Computed values

Within r²SCAN, Hf4InGa [Cmmm] (+1.2% uniaxial strain along [010]) is found to have a lattice parameter a of 4.795 Å, a unit-cell parameter b of 10.84 Å, a unit-cell edge length c of 4.802 Å, a density of 11.96 g/cm³, an average nearest-neighbour interatomic distance of 2.976 Å and a shortest bond length from In to its first coordination sphere of 2.977 Å.